Q: What does r2SCAN+U give for Ba2ScMoO6 (P4_2/mnm, no. 136)?
A: The Ba 5p electron count per atom (filled states) is 5.9, the band center ε_5p − E_VBM of occupied Ba states is -11.93 eV, the Sc 3d electron count per atom (filled states) is 1.2, the band center ε_3d − E_VBM of occupied Sc states is -3.93 eV, the Mo 4d electron count per atom (filled states) is 3.5 and the band center ε_4d − E_VBM of occupied Mo states is -4.87 eV.

Task: estimate the PBEsol+DMFT at 600 K with a fixed double counting, paramagnetic result for Co2Ga3 (I4/mmm, no. 139) (double counting: fixed, bands: pbesol, kelvin: 600).
Answer: DMFT bandgap Eg in the PM phase 0.0 eV, m*/m_DFT from DMFT 1.73, DMFT Sommerfeld coefficient Cel/T per formula unit 19.3 mJ/(mol K²), maximum single-axis long-lived local moment of the paramagnetic phase from DMFT 0.54 μB and max. local √⟨m_z²⟩ (DMFT) 1.51 μB

Task: estimate the r2SCAN+U result for NiInF6 (P-1, no. 2).
Answer: mean on-site force constant Φii of Ni 487 N/m, mean on-site force constant Φii of In 311 N/m and mean on-site force constant Φii of F 135 N/m

Q: What does r2SCAN shifted to the HSE06 gap give for CsK2Sc(PO4)2 (P-3m1)?
A: The photon energy at which the direct absorption coefficient reaches 1 μm⁻¹ is 6.36 eV, the computed optical absorption onset relative to Eg is 0.21 eV, the photon energy at which the direct absorption coefficient reaches 10 μm⁻¹ is 6.68 eV, the direct optical absorption coefficient α at λ = 589 nm is 0.00 per μm and the maximum theoretical PV efficiency for a 0.5-micrometer-thick absorber (direct absorption only) is 0.0 %.

Task: estimate the r²SCAN result for Co4SbAs3 (Pm, no. 6).
Answer: net magnetic moment μ 0.01 Bohr magnetons per atom

Q: What does r²SCAN give for Hf3NiRu2 (P4/mmm)?
A: The computed band gap in the presence of spin-orbit coupling is 0.00 eV.

Q: What does LDA give for fluorite-type PtIn2 (biaxial ε∥ = -1.2%, (111) plane) (remark: without LO-TO splitting)?
A: The highest optical phonon frequency at Γ is 154 cm-1.

Q: What does SevenNet-l3i5 (machine-learned potential) give for LiIrNiGa (F-43m, no. 216)?
A: The heat of formation is -0.38 eV atom⁻¹.

Q: What does r2SCAN+U give for iron aluminate (FeAl2O4) (I4_1/amd, no. 141) (absolute temperature 300 K)?
A: The grain-interior phonon thermal conductivity parallel to a at 100 nm grain size is 9.6 W/m-K, the single-grain lattice thermal conductivity κl (b axis, 100 nm grain) is 9.6 W/m-K and the single-grain lattice thermal conductivity κl (c axis, 100 nm grain) is 7.8 W/m-K.

Q: What does r2SCAN+rVV10 give for C12H15N5O3 (P-1, no. 2)?
A: The closest H–N contact distance is 1.03 Å, the closest C–H contact distance is 1.08 Å, the closest C–N contact distance is 1.16 Å, the closest C–O contact distance is 1.22 Å and the nearest-neighbour C–C distance is 1.39 Å.

Q: What does r²SCAN give for Ca4In2Al (R-3m, no. 166)?
A: The shear modulus is 20.3 GPa, the Young's modulus of elasticity is 50.0 GPa, the ν is 0.23, the theoretical density is 3.19 g/cm^3, the inverse volume compressibility is 30.8 GPa and the universal anisotropy is 0.77.

Task: estimate the LDA result for SnGeBi2Se5 (R3m).
Answer: heat of formation -0.27 eV atom⁻¹